Formula & Space group & Functional & Maximum absolute local magnetic moment on V (atomic-sphere integration) [μ_B] & Maximum absolute local magnetic moment on Cu (atomic-sphere integration) [μ_B] \\
\hline
Cu$_{2}$TiV$_{3}$P$_{6}$O$_{24}$ & P1 & HSE06 & 1.35 & 0.67 \\